Simulation summary

- intermetallic PdAuAl2 in P-3m1: TM volume of the conventional unit cell 68.63 Å³, number of formula units Z 1
- Cu2InAlO4 (copper indium aluminum oxide) in R-3m: DFT-LDA unit cell volume (hexagonal axes) 276.2 Å³, number of formula units Z 3
- intermetallic TaPd2 in I4/mmm: r2SCAN+D3(BJ)-ATM volume of the unit cell 94.08 Å³, number of formula units Z 2
- zinc-blende InSb in F-43m: r2SCAN meta-GGA conventional cell volume 281.7 Å³, number of formula units Z 4
- tetragonal thallium monoselenide: r2SCAN-L unit cell volume 474.9 Å³, number of formula units Z 8
- Nb2PtS4Se2 in P3m1: r2SCAN+rVV10 volume of the unit cell (9 atoms) 183.9 Å³
- Sr4V2O4(Se2O5)(SeO3)4 in Fdd2: r2SCAN0 volume of the conventional unit cell 3923 Å³, number of formula units Z 8
- KGaThBr6 (potassium gallium thorium bromide) in P-31c: r2SCAN+rVV10 unit cell volume (Z = 2) 677.7 Å³
- Sc2TaC3 (scandium tantalum carbide) in Immm: r2SCAN meta-GGA volume of the unit cell (12 atoms) 143.4 Å³
- ZnO2 in P42/mnm: DFT (PBEsol) unit cell volume 62.61 Å³, number of atoms in the cell 6
- Cu2CdGeSe2Te2 in C2: r2SCAN meta-GGA volume of the unit cell 412.7 Å³, number of formula units Z 2, volume per atom 25.79 Å³
- huntite-type gadolinium iron borate: r2SCAN+D4 conventional cell volume (hexagonal axes) 597.6 Å³, number of formula units Z 3